## triclinic Ge7Si25 (P1, No. 1)
HSE06 with spin–orbit coupling results
undoped carriers of each sign (600 K): 3e+15 per cm³
undoped carriers of each sign (900 K): 1.7e+17 per cm³

## LaSc3Pt2 (Pmc21)
r2SCAN results
states at the Fermi level per eV per atom of its element (La 5d): 0.76
states at the Fermi level per eV per atom of its element (La 4f): 0.069
states at the Fermi level per eV per atom of its element (Sc 3d): 0.57
states at the Fermi level per eV per atom of its element (Pt 5d): 0.077

## YRh2In2 (P21/m)
r2SCAN results
electrons per atom (filled shells, In 5p): 2.0
band centre from the Fermi level (filled shells, In 5p): -2.96 eV

## orthorhombic MnCrGa (Fmm2, No. 42)
WC results
density of states within about 0.4 eV of the Fermi level: 0.714 states/eV per atom

## monoclinic Na3HO (P21/m, No. 11)
r2SCAN results
formation energy: -0.86 eV per atom

## hexagonal CrFe3 (P63/mmc, No. 194)
r²SCAN+SOC results
remark: doubtful
calculated band gap: 0.00 eV

## tetragonal Sr2AuZn3Sn4 (P-4m2, No. 115)
r2SCAN results
calculated band gap with spin-orbit coupling: 0.00 eV

## Sn2Si3C3 (Pm), on the lattice of Ge2Si3C3
LDA results
density of states within about 0.2 eV of the Fermi level: 0.185 states/eV per atom

## Zn2Ni3O8 (P63mc), at 300 K
r²SCAN+U results
cubic forces at classical thermal displacements percent of harmonic: 13
four phonon percent of heat carrying phonons scattering: 4
tunnelling percent of conductivity: 2

## monoclinic CaP4 (P21/c, No. 14)
HSE06 results
calculated band gap: 1.09 eV

## Fr2RbScF6 (Fm-3m), (331) surface
r2SCAN results
surface energy: 0.38 J/m²

## rhombohedral In5GaAlN7 (R3m, No. 160), -0.5% uniaxial strain along [0001]
PBEsol results
energy relative to the unstrained cell: 0.351 meV/atom
uniaxial stress, positive in tension: -1.777 GPa